Calculated properties

Formula & Symmetry & Theory & Result & expt. \\
\hline
C16H6CoN10 & P2_1/c & r²SCAN+rVV10 & shear modulus G 8.7 GPa; Young modulus 22.3 GPa; Poisson's ratio 0.28; theoretical density 1.62 g/cm³; B 11.9 GPa; A^U 3.9 & - \\
ScRh3Zn2 & P-3m1 & DFT (r2SCAN) & shear modulus G 71.8 GPa; Young modulus 190 GPa; Poisson's ratio 0.32; theoretical density 9.42 g/cm³; B 177 GPa; A^U 0.33 & - \\
weberite-type Y3TaO7 & C222_1 & DFT (r2SCAN) & shear modulus G 87 GPa; Young modulus 218 GPa & - \\
ScMg2 & Cmcm & DFT (r2SCAN) & shear modulus G 24 GPa; Young modulus 62 GPa & - \\
Na2CrH2F8 & C2/m & r²SCAN+U & shear modulus G 21.4 GPa; Young modulus 53.8 GPa; Poisson's ratio 0.26; theoretical density 2.97 g/cm³; B 36.0 GPa; A^U 0.63 & - \\
delta-tantalum(III) nitride & - & DFT (r2SCAN) & shear modulus G 120 GPa; Young modulus 324 GPa & TaN (ε, P-62m): Young's modulus = 575.65 GPa (293 K) \\
SnSb2Te3 & P-3m1 & r²SCAN+rVV10 & shear modulus G 8.5 GPa; Young modulus 23.6 GPa; Poisson's ratio 0.39; theoretical density 6.47 g/cm³; B 33.0 GPa; A^U 2.1 & - \\
chromium sesquiselenide & C2/m & DFT (r2SCAN) & shear modulus G 42.1 GPa; Young modulus 106 GPa; Poisson's ratio 0.26; theoretical density 5.66 g/cm³; B 71.7 GPa; A^U 0.17 & density = 5.8 g/cm³ (M (monoclinic, I2/m)) \\
NiPt3 & R-3m & DFT (r2SCAN) & shear modulus G 83.1 GPa; Young modulus 224 GPa; Poisson's ratio 0.35; theoretical density 18.5 g/cm³; B 243 GPa; A^U 0.87 & - \\
Yb2HfO4 & Pbam & DFT (r2SCAN) & shear modulus G 73 GPa; Young modulus 188 GPa & - \\
trirubidium arsenate & Pnma & DFT (r2SCAN) & shear modulus G 16.0 GPa; Young modulus 41.7 GPa; Poisson's ratio 0.30; theoretical density 4.02 g/cm³; B 35.1 GPa; A^U 0.19 & - \\
Cr2Pd2Pt & I4/mmm & DFT (r2SCAN) & shear modulus G 88 GPa; Young modulus 225 GPa & - \\
La2Pt2Ag & P4/mbm & DFT (r2SCAN) & shear modulus G 23.8 GPa; Young modulus 65.4 GPa; Poisson's ratio 0.37; theoretical density 10.6 g/cm³; B 85.2 GPa; A^U 0.77 & - \\
MgNbRuAl & F-43m & DFT (r2SCAN) & shear modulus G 74.7 GPa; Young modulus 195 GPa; Poisson's ratio 0.30; theoretical density 6.58 g/cm³; B 164 GPa; A^U 1.1 & - \\
MnTeS2 & P2/m & r²SCAN+rVV10 & shear modulus G 15.9 GPa; Young modulus 39.5 GPa; Poisson's ratio 0.24; theoretical density 4.39 g/cm³; B 20.0 GPa; A^U 5.9 & - \\
Sr3Cu8Sn4 & P6_3mc & DFT (r2SCAN) & shear modulus G 34.8 GPa; Young modulus 89.1 GPa; Poisson's ratio 0.28; theoretical density 7.03 g/cm³; B 68.0 GPa; A^U 0.01 & - \\
Ca3ZnO4 & Pmn2_1 & DFT (r2SCAN) & shear modulus G 30.9 GPa; Young modulus 83.5 GPa; Poisson's ratio 0.35; theoretical density 3.43 g/cm³; B 94.7 GPa; A^U 3.1 & - \\
Ba4RhIr2O10 & Cmc2_1 & DFT (r2SCAN) & shear modulus G 47.5 GPa; Young modulus 124 GPa; Poisson's ratio 0.30; theoretical density 7.85 g/cm³; B 105 GPa; A^U 0.11 & - \\
Ba2Pd6GaSn & C2/m & DFT (r2SCAN) & shear modulus G 26.1 GPa; Young modulus 70.1 GPa; Poisson's ratio 0.34; theoretical density 7.97 g/cm³; B 70.9 GPa; A^U 0.47 & - \\
TaWMn3Si & P63mc & DFT (r2SCAN) & shear modulus G 146 GPa; Young modulus 362 GPa & - \\
InNb3(PO4)6 & R3 & DFT (r2SCAN) & shear modulus G 39.4 GPa; Young modulus 96.4 GPa; Poisson's ratio 0.22; theoretical density 3.28 g/cm³; B 56.4 GPa; A^U 1.2 & - \\
LiGa4PbAs3 & P-43m & DFT (r2SCAN) & shear modulus G 33 GPa; Young modulus 82 GPa & - \\
Sc5MgPd4 & P4/mmm & DFT (r2SCAN) & shear modulus G 35.5 GPa; Young modulus 93.8 GPa; Poisson's ratio 0.32; theoretical density 5.88 g/cm³; B 85.9 GPa; A^U 0.54 & - \\
La2YIn3Te6 & C2/m & r²SCAN+rVV10 & shear modulus G 19.0 GPa; Young modulus 47.4 GPa; Poisson's ratio 0.25; theoretical density 5.77 g/cm³; B 31.4 GPa; A^U 1.8 & - \\
LaInPO & R-3m & DFT (r2SCAN) & shear modulus G 45.2 GPa; Young modulus 115 GPa; Poisson's ratio 0.27; theoretical density 5.66 g/cm³; B 81.7 GPa; A^U 0.19 & - \\
Zr2SnC MAX phase & P63/mmc & DFT (r2SCAN) & shear modulus G 87 GPa; Young modulus 215 GPa & Young's modulus = 178 GPa (211 MAX phase) \\
Ag2Sc2GeO6 & C2/m & DFT (r2SCAN) & shear modulus G 33.2 GPa; Young modulus 89.9 GPa; Poisson's ratio 0.35; theoretical density 5.11 g/cm³; B 90.9 GPa; A^U 18 & - \\
TlCr3Se5 & C2/m & DFT (r2SCAN) & shear modulus G 28.0 GPa; Young modulus 69.9 GPa; Poisson's ratio 0.25; theoretical density 6.24 g/cm³; B 44.7 GPa; A^U 0.47 & - \\
LuSi3O & P-3m1 & r²SCAN+rVV10 & shear modulus G 71 GPa; Young modulus 174 GPa & - \\
K2HfBr2Cl4 & C2/m & r²SCAN+rVV10 & shear modulus G 4.9 GPa; Young modulus 13.4 GPa; Poisson's ratio 0.36; theoretical density 3.58 g/cm³; B 15.9 GPa; A^U 2.1 & - \\
Sr3CuTe2O9 & P-3m1 & DFT (r2SCAN) & shear modulus G 41.4 GPa; Young modulus 112 GPa; Poisson's ratio 0.36; theoretical density 6.00 g/cm³; B 131 GPa; A^U 1.4 & - \\
Ba(SCN)Cl & P2_1/m & DFT (r2SCAN) & shear modulus G 13.6 GPa; Young modulus 35.4 GPa; Poisson's ratio 0.30; theoretical density 3.26 g/cm³; B 27.6 GPa; A^U 0.96 & - \\